First-principles data

- monoclinic Ag3Al2Si3BO12 (space group #4): HSE06 formation energy -2.32 eV/atom
- monoclinic Zr3OS5 (space group #8): HSE06 complexity factor of the electrons in HSE06 2.5, electron mass in HSE06, in the lightest direction 0.29 mₑ, electron mass in HSE06, in the heaviest direction 6.19 mₑ, least vertical distance from the electrons' band to the next, near its edge, in HSE06 0.39 eV, assured complexity factor of the electrons in HSE06 2.5, assured density-of-states mass of the electrons in HSE06 1.38 mₑ
- Hf2ON2 (space group P1), N on O's site, site 1a at 0.24 0.78 0.74: r2SCAN with HSE06 band edges (remark: further charges may be stable) unpaired electrons (charge 0) 1, unpaired electrons (charge -1) 0.00
- monoclinic La2IrO6 (space group #14): r²SCAN nearest neighbours (Ir–O) 1.92 Å, nearest neighbours (La–O) 2.42 Å
- monoclinic Cu2(CH4N2S)(CN)2 (space group #4): r²SCAN electron mass (at 23° from [10−1]) 0.55 m_e, electron mass (along b) 0.91 m_e, electron mass (at 12° from [101]) 1.5 m_e
- trigonal UZrPN2 (space group #156): HSE06 calculated band gap 0.00 eV
- tetragonal In2TeSe4 (space group #87), As incorporated on the Se sublattice (As(Se)), at the allowed chemical potentials that minimize its formation energy: r2SCAN+rVV10 with HSE06 band edges formation energy with Fermi level at valence band top (charge +1) 1.26 eV, formation energy with Fermi level at valence band top (charge 0) 1.63 eV, formation energy with Fermi level at valence band top (charge -1) 2.32 eV
- orthorhombic SiH2Br2 (space group #43): r²SCAN r2SCAN gap without the coupling 5.14 eV
- tetragonal CdZnSe2 (space group #115): r2SCAN+rVV10 mean phonon frequency (Cd) 103 cm-1, mean phonon frequency (Zn) 141 cm-1, mean phonon frequency (Se) 155 cm-1
- monoclinic SrZnP (space group #12): HSE06 mean distance from the Sr site to its 9 nearest neighbours 3.183 Å
- tetragonal Hf2MnSi2 (space group #127): r²SCAN mean Bader basin volume (Hf) 14.5 Å³, mean Bader basin volume (Mn) 14.7 Å³, mean Bader basin volume (Si) 19.0 Å³
- K2ZrGe2O7 (space group C2/c), Zr on Ge's site: r2SCAN with HSE06 band edges emission width at 300 K (electron capture at charge +1) 0.73 eV
- orthorhombic CaPd2Al5 (space group #71): r²SCAN elastic constant (C11) 123 GPa, elastic constant (C12) 64.7 GPa, elastic constant (C13) 56.8 GPa, elastic constant (C22) 153 GPa, elastic constant (C23) 74.0 GPa, elastic constant (C33) 146 GPa
- tetragonal Ir5Co (space group #123): PBEsol+DMFT largest lasting moment of a d shell in the paramagnet 0.687 μB, largest instantaneous moment of a d shell 1.631 μB, mass enhancement of the quasiparticles 1.427
- triclinic ZnGa3ON3 (space group #1), Ga-on-Zn antisite (Ga(Zn)), Wyckoff 1a, (x, y, z) = (0.49, 0.5, 0.5), μ_i fixed by the compound's decomposition products: r2SCAN with HSE06 band edges formation energy with Fermi level at valence band top (charge +1) -2.16 eV, formation energy with Fermi level at valence band top (charge 0) 0.42 eV
- monoclinic LaYO3 (space group #11), holes: HSE06+SOC Seebeck coefficient at 600 K (doping 1e+18 per cm³) 790 μV/K, Seebeck coefficient at 600 K (doping 1e+19 per cm³) 591 μV/K, Seebeck coefficient at 600 K (doping 1e+20 per cm³) 393 μV/K, Seebeck coefficient at 600 K (doping 1e+21 per cm³) 195 μV/K
- CuTiPSe5 (space group P-1), Mg on Cu's site, site 2i at 0.04 0.35 0.37: HSE06 transition level above valence band (+1/0) 0.36 eV, transition level below conduction band (+1/0) 0.57 eV
- monoclinic BaMnAlF7 (space group #15), evaluated at temperature T = 300 K: r2SCAN+U median free path (heat carriers) 7.5 nm, median speed (heat carriers) 2.2 km/s, median lifetime (heat carriers) 3.3 ps
- trigonal ZnGeSb (space group #164): PET-OMAD-S (machine-learned potential) formation energy 0.12 eV/atom
- ternary skutterudite Ge3Ir2S3, Br incorporated on the S sublattice (Br(S)), 18f site, fractional coordinates 0.03, 0.19, 0.83: r2SCAN with HSE06 band edges zero phonon line (hole capture at charge -1) 0.91 eV, relaxation energy (hole capture at charge -1) 0.40 eV, mean phonon energy (hole capture at charge -1) 20 meV, lower bound on the Huang Rhys factor (hole capture at charge -1) 20.3, classical barrier to nonradiative capture (hole capture at charge -1) 0.16 eV, emission peak if radiative (hole capture at charge -1) 0.51 eV
- monoclinic Ni2Bi3Te (space group #12): r²SCAN interband ε2 (3 eV) 17, interband ε2 (5 eV) 7.4
- wurtzite MgSe (space group #186), Mg self-interstitial (Mg(i)): HSE06 (remark: further charges may be stable) transition level above valence band (+2/+1) 3.08 eV, transition level below conduction band (+2/+1) 0.60 eV
- orthorhombic Ag2GaSnTe4 (space group #42): r2SCAN+rVV10 plasma frequency 2.42 eV, rms Fermi velocity 5.52 ×10⁵ m/s, resistivity times mean free path 49.8 ×10⁻¹⁶ Ω m², lowest plasma frequency 0.77 eV, highest plasma frequency 3.96 eV, resistivity times mean free path along best axis 19.1 ×10⁻¹⁶ Ω m²
- rhombohedral YBi3O6 (space group #148): r²SCAN distance to the next valence band 0.00 eV
- rhombohedral MgZnAl4O8 (space group #160), neutral vacant Al site (Va(Al)) (4-fold site), 56-site supercell: r²SCAN mean outward shift of the defect site's first shell of neighbours 0.257 Å, largest shift of a host atom 0.328 Å
- NiAu3Zn (space group Cmcm): r²SCAN calculated band gap with spin-orbit coupling 0.00 eV
- tetragonal SrYAg2 (space group #123): r²SCAN elastic constant (C11) 64.0 GPa, elastic constant (C12) 38.0 GPa, elastic constant (C13) 32.1 GPa, elastic constant (C33) 75.1 GPa, elastic constant (C44) 18.5 GPa, elastic constant (C66) 25.6 GPa
- 2H-CuAlO2 (space group P63/mmc), Ru substituting for Al, 12.5% Ru: r²SCAN net spin moment of the cell 1 μB, largest spin moment on one atom 0.693 μB
- monoclinic BiGaTi2S6 (space group #11): r²SCAN bulk over shear modulus 1.68, longitudinal sound speed 4.21 km/s, transverse sound speed 2.43 km/s, mean sound speed 2.69 km/s, Debye temperature 288 K, minimum lattice thermal conductivity 0.65 W/(m K)
- Ba2LaRuO6 (space group R-3), -1.5% biaxial strain in the (0001) plane: evGW0@r2SCAN (remark: not the ground state) calculated band gap 2.10 eV
- orthorhombic MoW2N6 (space group #21): BEEF-vdW transverse speed of sound in a polycrystal 2.089 km/s, elastic Debye temperature 254.6 K
- tetragonal CdCrPa2O8 (space group #82): r²SCAN sizes of spin moments (with spin-orbit coupling, Cr) 1.53 μB, net spin moment (with spin-orbit coupling) 2.00 μB per formula unit